First-principles data

| formula | space group | system | functional | remark | result |
|---|---|---|---|---|---|
| zincite (ZnO) | - | As-for-O substitution (As_O) | HSE06 hybrid DFT | further charges may be stable | zero phonon line (hole capture at charge -1) 1.91 eV; mean phonon energy (hole capture at charge -1) 52 meV |
| BaGeSiS₄ | P2₁/m, no. 11 | P-for-Si substitution (P_Si) | r2SCAN+rVV10 with HSE06 band edges | - | zero phonon line (electron capture at charge 0) 2.00 eV; relaxation energy (electron capture at charge 0) 0.94 eV; mean phonon energy (electron capture at charge 0) 25 meV; lower bound on the Huang Rhys factor (electron capture at charge 0) 37.5; classical barrier to nonradiative capture (electron capture at charge 0) 0.30 eV; emission peak if radiative (electron capture at charge 0) 1.07 eV |
| Ge(SeO₃)₂ | Pa3̄, no. 205 | F-for-O substitution (F_O) | r2SCAN with HSE06 band edges | - | zero phonon line (hole capture at charge 0) 2.70 eV; relaxation energy (hole capture at charge 0) 1.37 eV; mean phonon energy (hole capture at charge 0) 53 meV; lower bound on the Huang Rhys factor (hole capture at charge 0) 25.7; classical barrier to nonradiative capture (hole capture at charge 0) 0.32 eV; emission peak if radiative (hole capture at charge 0) 1.33 eV |
| Sr₄AlNbO₈ | P2₁/c, no. 14 | missing Nb atom (V_Nb) | r2SCAN with HSE06 band edges | further charges may be stable | zero phonon line (electron capture at charge -4) 2.35 eV; relaxation energy (electron capture at charge -4) 1.00 eV; mean phonon energy (electron capture at charge -4) 47 meV; lower bound on the Huang Rhys factor (electron capture at charge -4) 21.4; classical barrier to nonradiative capture (electron capture at charge -4) 0.46 eV; emission peak if radiative (electron capture at charge -4) 1.35 eV |
| CdZn3Se4 | P-43m | interstitial Se | r2SCAN with HSE06 band edges | - | zero phonon line (electron capture at charge +1) 1.64 eV; relaxation energy (electron capture at charge +1) 0.26 eV; emission peak if radiative (electron capture at charge +1) 1.38 eV; emission width at 300 K (electron capture at charge +1) 0.28 eV |
| WO₃ | P2₁/c, no. 14 | interstitial Fe atom (Feᵢ) | r2SCAN with HSE06 band edges | further charges may be stable | zero phonon line (electron capture at charge +4) 2.20 eV |
| ZrMo₂O₈ | C2/m, no. 12 | interstitial H atom (Hᵢ) | r2SCAN+rVV10 with HSE06 band edges | further charges may be stable | zero phonon line (hole capture at charge 0) 3.13 eV; relaxation energy (hole capture at charge 0) 1.04 eV; mean phonon energy (hole capture at charge 0) 88 meV; lower bound on the Huang Rhys factor (hole capture at charge 0) 11.9; classical barrier to nonradiative capture (hole capture at charge 0) 1.05 eV; emission peak if radiative (hole capture at charge 0) 2.09 eV |
| MgTeO4 | P2/c | N on O's site, site 4g at 0.28 0.4 0.07 | r2SCAN with HSE06 band edges | further charges may be stable | zero phonon line (hole capture at charge -1) 2.40 eV; relaxation energy (hole capture at charge -1) 1.09 eV; mean phonon energy (hole capture at charge -1) 60 meV; lower bound on the Huang Rhys factor (hole capture at charge -1) 18.0; classical barrier to nonradiative capture (hole capture at charge -1) 0.39 eV; emission peak if radiative (hole capture at charge -1) 1.31 eV |
| ternary skutterudite Ge₃Ir₂S₃ | R3̄, no. 148 | F-for-S substitution (F_S), frac. coords [0.03, 0.19, 0.83], Wyckoff symbol 18f | r2SCAN with HSE06 band edges | further charges may be stable | zero phonon line (hole capture at charge -1) 0.82 eV; relaxation energy (hole capture at charge -1) 0.42 eV; mean phonon energy (hole capture at charge -1) 17 meV; lower bound on the Huang Rhys factor (hole capture at charge -1) 24.5; classical barrier to nonradiative capture (hole capture at charge -1) 0.09 eV; emission peak if radiative (hole capture at charge -1) 0.40 eV |
| Na₂Te₂O₅ | C2/c, no. 15 | C-for-O substitution (C_O), frac. coords [0.15, 0.5, 0.25], Wyckoff symbol 8f | r2SCAN with HSE06 band edges | further charges may be stable | zero phonon line (hole capture at charge -2) 2.41 eV; relaxation energy (hole capture at charge -2) 1.44 eV; emission peak if radiative (hole capture at charge -2) 0.97 eV; emission width at 300 K (hole capture at charge -2) 0.67 eV |
| Ruddlesden–Popper BaLa₂In₂O₇ | - | Mg-for-La substitution (Mg_La) | r2SCAN with HSE06 band edges | further charges may be stable | zero phonon line (electron capture at charge 0) 3.43 eV; relaxation energy (electron capture at charge 0) 1.12 eV; mean phonon energy (electron capture at charge 0) 44 meV; lower bound on the Huang Rhys factor (electron capture at charge 0) 25.3; classical barrier to nonradiative capture (electron capture at charge 0) 1.20 eV; emission peak if radiative (electron capture at charge 0) 2.31 eV |
| chalcopyrite AgGaS₂ | - | S self-interstitial (Sᵢ) | HSE06 hybrid DFT | - | zero phonon line (electron capture at charge +1) 1.92 eV; relaxation energy (electron capture at charge +1) 0.31 eV; mean phonon energy (electron capture at charge +1) 43 meV; lower bound on the Huang Rhys factor (electron capture at charge +1) 7.3; classical barrier to nonradiative capture (electron capture at charge +1) 2.08 eV; emission peak if radiative (electron capture at charge +1) 1.61 eV |
| ordered Mg₀.₇₅Cd₀.₂₅Te | P4̄3m, no. 215 | Te self-interstitial (Teᵢ) | r2SCAN+rVV10 with HSE06 band edges | - | zero phonon line (electron capture at charge +2) 2.05 eV; relaxation energy (electron capture at charge +2) 1.16 eV; emission peak if radiative (electron capture at charge +2) 0.89 eV; emission width at 300 K (electron capture at charge +2) 0.58 eV |
| K₂ZrGe₂O₇ | C2/c, no. 15 | Zr-on-Ge antisite (Zr_Ge) | r2SCAN with HSE06 band edges | - | zero phonon line (electron capture at charge +1) 4.61 eV; relaxation energy (electron capture at charge +1) 1.40 eV; mean phonon energy (electron capture at charge +1) 53 meV; lower bound on the Huang Rhys factor (electron capture at charge +1) 26.4; classical barrier to nonradiative capture (electron capture at charge +1) 1.84 eV; emission peak if radiative (electron capture at charge +1) 3.21 eV |
| Hg₂BeTe₃ | Cmc2₁, no. 36 | Te self-interstitial (Teᵢ) | r2SCAN+rVV10 with HSE06 band edges | - | zero phonon line (electron capture at charge +1) 1.06 eV; relaxation energy (electron capture at charge +1) 0.33 eV; mean phonon energy (electron capture at charge +1) 14 meV; lower bound on the Huang Rhys factor (electron capture at charge +1) 23.2; classical barrier to nonradiative capture (electron capture at charge +1) 0.40 eV; emission peak if radiative (electron capture at charge +1) 0.73 eV |
| Ba₄La₃F₁₇ | P1, no. 1 | La self-interstitial (Laᵢ) | r2SCAN with HSE06 band edges | - | zero phonon line (hole capture at charge +2) 6.01 eV; relaxation energy (hole capture at charge +2) 1.44 eV; mean phonon energy (hole capture at charge +2) 40 meV; lower bound on the Huang Rhys factor (hole capture at charge +2) 36.2; emission peak if radiative (hole capture at charge +2) 4.58 eV |
| Y₃CuGeS₇ | P6₃, no. 173 | Ge-on-Y antisite (Ge_Y) | r2SCAN with HSE06 band edges | - | zero phonon line (electron capture at charge 0) 2.23 eV; relaxation energy (electron capture at charge 0) 0.39 eV; mean phonon energy (electron capture at charge 0) 24 meV; lower bound on the Huang Rhys factor (electron capture at charge 0) 16.4; classical barrier to nonradiative capture (electron capture at charge 0) 2.17 eV; emission peak if radiative (electron capture at charge 0) 1.84 eV |
| CaGeO₃ perovskite | Pnma, no. 62 | Al-for-Ge substitution (Al_Ge) | r2SCAN with HSE06 band edges | - | zero phonon line (electron capture at charge 0) 3.02 eV; relaxation energy (electron capture at charge 0) 0.96 eV; mean phonon energy (electron capture at charge 0) 65 meV; lower bound on the Huang Rhys factor (electron capture at charge 0) 14.7; classical barrier to nonradiative capture (electron capture at charge 0) 1.10 eV; emission peak if radiative (electron capture at charge 0) 2.06 eV |
| La₃CuO₂S₃ | Pnma, no. 62 | Co-for-Cu substitution (Co_Cu) | r2SCAN with HSE06 band edges | further charges may be stable | zero phonon line (hole capture at charge 0) 1.05 eV; relaxation energy (hole capture at charge 0) 0.37 eV; mean phonon energy (hole capture at charge 0) 32 meV; lower bound on the Huang Rhys factor (hole capture at charge 0) 11.4; classical barrier to nonradiative capture (hole capture at charge 0) 0.32 eV; emission peak if radiative (hole capture at charge 0) 0.68 eV |
| B-Ta₂O₅ | - | Sn-for-Ta substitution (Sn_Ta) | HSE06 hybrid DFT | - | zero phonon line (electron capture at charge 0) 3.77 eV; relaxation energy (electron capture at charge 0) 1.61 eV; mean phonon energy (electron capture at charge 0) 51 meV; lower bound on the Huang Rhys factor (electron capture at charge 0) 31.9; classical barrier to nonradiative capture (electron capture at charge 0) 0.72 eV; emission peak if radiative (electron capture at charge 0) 2.16 eV |
| yavapaiite-type BaSn(PO₄)₂ | - | O self-interstitial (Oᵢ) | r2SCAN with HSE06 band edges | - | zero phonon line (hole capture at charge -1) 3.15 eV; relaxation energy (hole capture at charge -1) 2.64 eV |
| Li₂Mg₂P₃O₉N | P2₁3, no. 198 | C-for-O substitution (C_O), 12b site (-0.01, 0.63, 0.1) | r2SCAN with HSE06 band edges | - | zero phonon line (hole capture at charge -1) 4.35 eV; relaxation energy (hole capture at charge -1) 1.59 eV; mean phonon energy (hole capture at charge -1) 72 meV; lower bound on the Huang Rhys factor (hole capture at charge -1) 22.0; classical barrier to nonradiative capture (hole capture at charge -1) 1.21 eV; emission peak if radiative (hole capture at charge -1) 2.77 eV |
| PbFCl-type NdSF | - | missing S atom (V_S) | r2SCAN with HSE06 band edges | further charges may be stable | zero phonon line (hole capture at charge +1) 1.97 eV; relaxation energy (hole capture at charge +1) 0.67 eV; mean phonon energy (hole capture at charge +1) 25 meV; lower bound on the Huang Rhys factor (hole capture at charge +1) 26.5; classical barrier to nonradiative capture (hole capture at charge +1) 0.63 eV; emission peak if radiative (hole capture at charge +1) 1.30 eV |
| 8H-SiC | P6₃mc, no. 186 | missing Si atom (V_Si), 2b site (1/3, 2/3, 0.12) | HSE06 hybrid DFT | - | zero phonon line (hole capture at charge +1) 1.47 eV; relaxation energy (hole capture at charge +1) 0.38 eV; emission peak if radiative (hole capture at charge +1) 1.09 eV; emission width at 300 K (hole capture at charge +1) 0.45 eV |